Computed values

Mg3RhIn intermetallic (Cmcm) by r2SCAN meta-GGA → reflectance (450 nm) 53 %, reflectance (550 nm) 53 %, reflectance (633 nm) 59 %, reflectance (650 nm) 61 %